According to r2SCAN meta-GGA, rhombohedral silver ruthenium oxide (Ag4RuO5) [No. 166] has a V/N of 12.6 A^3/atom.
At the r2SCAN+rVV10 level, a film of HfB2 (11-20) on hexagonal GaN (11-20) shows a minimum interfacial distance of 1.57 Å and a dipole-induced potential shift at the interface of 0.676 eV.
At the r2SCAN meta-GGA level, tetragonal Cs3Ta(O2)4 (cesium tetraperoxotantalate) [No. 121] shows a lattice thermal conductivity along the a axis at 300 K from the Boltzmann transport equation with r2SCAN of 0.72 W/m-K, a lattice thermal cond. κ_latt ∥ b (T = 300 K, r2SCAN, Boltzmann eq.) of 0.72 W/m-K, a κph ∥ c (300 K, BTE, r2SCAN) of 0.73 W/m-K, a κ-weighted median phonon MFP (r2SCAN, BTE, 300 K) of 6.5 nm, an isotope-pure κph at T = 300 K, averaged over directions (BTE, r2SCAN) of 0.72 W/m-K and a 4ph scattering rate Γ_4ph normalised by the total rate for heat-carrying modes at 300 K (BTE with r2SCAN force constants) of 20.1 %.
According to r2SCAN+U and HSE06, Dy2V2O7 [Fd-3m] has a wavenumber ν̃ of the most intense IR line of 353 1/cm, an intensity of the strongest IR band of 5151 km/mol, an infrared intensity sum of 19001 km/mol and an ωLO,max of 733 1/cm.
At the r2SCAN+U level, Mg2NbMoO6 [R3] (at 600 K) shows a 50% thermal conductivity accumulation frequency of 79 1/cm and a 90% thermal conductivity accumulation frequency of 180 1/cm.
According to r2SCAN meta-GGA, monoclinic calcium uranium molybdenum oxide (CaUMo4O16) [No. 13] has a C46 of 0.8 GPa.
According to MACE-MPA-0 (machine-learned potential), tetragonal GeLi2SiSr2 [No. 99] has a polycrystalline shear modulus in the Voigt-Reuss-Hill approximation of 15.37 GPa, a polycrystalline Young's modulus (Hill) of 38.57 GPa, a C11 of 44.93 GPa, a C12 of 14.41 GPa, a C13 of 20.43 GPa and a C33 of 35.65 GPa.
According to HSE06 hybrid DFT, the (10-12) face of trigonal bismuth ruthenium oxide (BiRu2O6) [No. 162] (outermost layer O, subsurface Ru, from the bulk band edges) has a valence band maximum below the vacuum level of 6.37 eV.
At the r2SCAN+rVV10 level, monoclinic C5H11N3S [No. 14] shows a calculated Eg^dir of 3.15 eV.
At the r2SCAN meta-GGA level, Mg3Au2In3 [P-62m] shows a per-atom electron population of the occupied Au(5d) states of 9.7, a DOS-weighted average of E − EF over occupied Au 5d states of -5.23 eV, a per-atom electron population of the occupied In(5s) states of 1.4, a DOS-weighted average of E − EF over occupied In 5s states of -5.49 eV, a per-atom electron population of the occupied In(5p) states of 2.6 and a DOS-weighted average of E − EF over occupied In 5p states of -3.24 eV.
According to r2SCAN meta-GGA, Sm3WO6(BO3) [P63] has a per-atom electron population of the occupied Sm(5d) states of 1.1, a mean energy of the filled samarium 5d states measured from the valence band edge of -2.59 eV, a per-atom electron population of the occupied W(5d) states of 3.0, a mean energy of the filled tungsten 5d states measured from the valence band edge of -4.02 eV, a per-atom electron population of the occupied B(2p) states of 1.0 and a mean energy of the filled boron 2p states measured from the valence band edge of -4.21 eV.
According to HSE12s, monoclinic C2GeSi8Sn [No. 8] has a calculated band gap of 0.00 eV.
According to r2SCAN meta-GGA, orthorhombic Mg-Hf-Zr compound MgHf2Zr2 [No. 63] has a total magnetic moment per atom of 0.12 Bohr magnetons per atom.
According to r2SCAN+U+rVV10, NiCoSnO5 [P-1] has a V/N of 9.9 A^3/atom.
According to r2SCAN shifted to the HSE06 gap, Cs2RbFe(CN)6 [P21/c] has a RI at 589 nm (along b) of 1.58, a refractive index at 14° from [001] at a wavelength of 589 nm of 1.59 and a n(589 nm) at 20° from the a axis of 1.60.
At the r2SCAN meta-GGA level, monoclinic copper chromium zirconium sulfide (CuCrZrS4) [No. 3] shows a me* along b of 0.98 m_0, an effective electron mass at 9° to the c direction of 1.3 m_0 and a me* (9° from a*) of 2.4 m_0.
At the r2SCAN+rVV10 level, monoclinic Ba-Au-Bi compound BaAu3Bi [No. 12] shows a Fermi-level density of states g(EF) in the presence of SOC of 0.31 per eV per atom.
According to r2SCAN with HSE06 band edges, Fe incorporated on the Mg sublattice in trigonal magnesium zinc nitride (MgZn2N2) [No. 164] (remark: further charges may be stable) has an unpaired electron number in the q = +1 state of 5 and an unpaired electron number in the q = 0 state of 4.
At the r2SCAN+U level, LaMnRhO4 [P4/nmm] shows a V/N of 12.7 A^3/atom.
At the r2SCAN+rVV10 with HSE06 band edges level, WS2 on PtSeTe (remark: this method failed a lab check: barrier for holes) shows a ΔEv (PtSeTe relative to WS2) of 0.954 eV.
According to HSE06 hybrid DFT, monoclinic CeKO12P4 [No. 4] has a calculated band gap of 4.87 eV.
At the r2SCAN meta-GGA level, tetragonal calcium copper gallium germanide (Ca2Cu3GaGe4) [No. 115] shows a C_abs/V of a small sphere in water (400–700 nm) of 14 μm²/μm³ and a C_abs/V of a small sphere in water (700–1350 nm) of 6.2 μm²/μm³.
According to r2SCAN meta-GGA, triclinic BaN4O4Si4Sr [No. 1] has a largest longitudinal piezoelectric stress constant of 0.33 C m⁻², a maximum longitudinal piezoelectric coefficient d33* of 6.8 pC/N, a largest piezoelectric shear constant d of 11.5 pC/N, a magnitude of dh of 2.9 pC/N, an effective g33 along the optimum direction of 65.1 mV m/N and a maximum piezoelectric coupling k² for the thickness mode of 0.8 %.
According to r2SCAN+rVV10, YInTeSe [R3m] (at 300 K) has a v_median of heat carriers along the axis of smallest κ of 0.98 km/s and a κ-weighted median phonon lifetime for transport along the least conductive direction of 10 ps.
According to r2SCAN meta-GGA, tetragonal As2Ba5C [No. 87] has a largest atomic magnetic moment of 0.02 μB, a net magnetization of 0.01 T and a Fermi-level spin polarization magnitude of 18 %.
At the r2SCAN+rVV10 with HSE06 band edges level, a LiZn (100) contact to MgMoN2 (10-12) (remark: this method failed a lab check: a barrier's change between two metals on one substrate) shows an Ec − EF at the interface of 1.18 eV and an EF − Ev at the interface of 0.0956 eV.
According to r2SCAN meta-GGA, Sc4Pt2AuZn [R-3m] has a λ_dip (reflectance) of 460 nm and a reflectance at the dip minimum of 24 %.
At the r2SCAN meta-GGA level, monoclinic Y-Sc-Ni compound YScNi [No. 12] shows an Y 4d partial density of states at the Fermi level per eV per Y atom of 0.88, a Sc 3d partial density of states at the Fermi level per eV per Sc atom of 0.82 and a Ni 3d partial density of states at the Fermi level per eV per Ni atom of 0.25.
At the r2SCAN meta-GGA level, monoclinic BrRe3S4 [No. 14] shows an average Bader volume per Re atom of 13.5 Å³, an average Bader volume per S atom of 26.2 Å³ and an average Bader volume per Br atom of 35.6 Å³.
According to r2SCAN+rVV10, monoclinic C14H14O2S [No. 7] has a rigidity modulus of 6.0 GPa, a Young modulus of 15.3 GPa, a ν of 0.27, a mass density of 1.45 g cm⁻³, an inverse volume compressibility of 11.0 GPa and an AU of 0.33.
At the r2SCAN+DMFT at 600 K with a fixed double counting, paramagnetic level, SrCa2LaLuFe2Nb2As2N6S [I4mm] (double counting: fixed, bands: r2scan, kelvin: 600) shows a DMFT gap in the paramagnetic phase of 0.0 eV, a DMFT long-time local moment along one axis in the paramagnetic state, maximum over sites of 0.93 μB and a highest DMFT-calculated instantaneous local moment along the quantization axis of 2.06 μB.
At the r2SCAN meta-GGA level, Hf4AuGaN2 [P-6m2] shows a V/N of 15.6 A^3/atom.